Computed values

Calculations on KNa3H4 (Pm-3m) with PBE+D3(BJ) yield a mixing energy relative to NaH and KH in the Fm3̄m structure of 56.02 meV per atom.